Simulation summary

r²SCAN+rVV10 and r²SCAN gives Ba$_{2}$SrAl$_{2}$As$_{4}$ [C2/m, no. 12] a position of the strongest infrared absorption band of 245 cm-1, an intensity of the strongest infrared line of 722 km/mol, an IR intensity summed over all modes of 2960 km/mol and a highest polar LO phonon frequency of 376 cm-1.

r2SCAN gives calcium ferrite-type SrSc$_{2}$O$_{4}$ a position of the strongest infrared absorption band of 292 cm-1, an intensity of the strongest infrared line of 2357 km/mol, an IR intensity summed over all modes of 6837 km/mol and a highest polar LO phonon frequency of 668 cm-1.

r²SCAN and HSE06 predicts that alpha-NaCuPO$_{4}$ has a position of the strongest infrared absorption band of 1032 cm-1, an intensity of the strongest infrared line of 911 km/mol, an IR intensity summed over all modes of 4092 km/mol and a highest polar LO phonon frequency of 1146 cm-1.

r²SCAN+rVV10 and r²SCAN predicts that Ge$_{2}$TeS$_{2}$ [Cc, no. 9] has a position of the strongest infrared absorption band of 277 cm-1, an intensity of the strongest infrared line of 545 km/mol, an IR intensity summed over all modes of 1369 km/mol and a highest polar LO phonon frequency of 417 cm-1.

r²SCAN+U and HSE06 gives MnPtTeO$_{6}$ [P$\bar{3}$1c, no. 163] a position of the strongest infrared absorption band of 521 cm-1, an intensity of the strongest infrared line of 2988 km/mol, an IR intensity summed over all modes of 5003 km/mol and a highest polar LO phonon frequency of 684 cm-1.

r²SCAN+rVV10 and r²SCAN gives InPSeS$_{3}$ [P1, no. 1] a position of the strongest infrared absorption band of 528 cm-1, an intensity of the strongest infrared line of 436 km/mol, an IR intensity summed over all modes of 1946 km/mol and a highest polar LO phonon frequency of 569 cm-1.

r²SCAN+U and HSE06 gives CoB$_{2}$O$_{4}$ [C2/c, no. 15] a position of the strongest infrared absorption band of 1011 cm-1, an intensity of the strongest infrared line of 1815 km/mol, an IR intensity summed over all modes of 6344 km/mol and a highest polar LO phonon frequency of 1255 cm-1.

r2SCAN gives Bi$_{3}$AuO$_{6}$ [P2/m, no. 10] a position of the strongest infrared absorption band of 440 cm-1, an intensity of the strongest infrared line of 1800 km/mol, an IR intensity summed over all modes of 8619 km/mol and a highest polar LO phonon frequency of 611 cm-1.

r2SCAN gives Ba$_{2}$V$_{2}$O$_{7}$ [P$\bar{1}$, no. 2] a position of the strongest infrared absorption band of 727 cm-1, an intensity of the strongest infrared line of 1365 km/mol, an IR intensity summed over all modes of 7217 km/mol and a highest polar LO phonon frequency of 954 cm-1.

r2SCAN gives Lu$_{6}$Ge$_{4}$O$_{17}$ [P2/c, no. 13] a position of the strongest infrared absorption band of 741 cm-1, an intensity of the strongest infrared line of 1678 km/mol, an IR intensity summed over all modes of 18363 km/mol and a highest polar LO phonon frequency of 893 cm-1.

r²SCAN+U and HSE06 predicts that Sr$_{4}$MnTiO$_{8}$ [Cmmm, no. 65] has a position of the strongest infrared absorption band of 384 cm-1, an intensity of the strongest infrared line of 3633 km/mol, an IR intensity summed over all modes of 17979 km/mol and a highest polar LO phonon frequency of 750 cm-1.

r2SCAN predicts that LaBiCu$_{2}$O$_{2}$Se$_{2}$ [P4mm, no. 99] has a position of the strongest infrared absorption band of 266 cm-1, an intensity of the strongest infrared line of 3356 km/mol, an IR intensity summed over all modes of 6661 km/mol and a highest polar LO phonon frequency of 510 cm-1.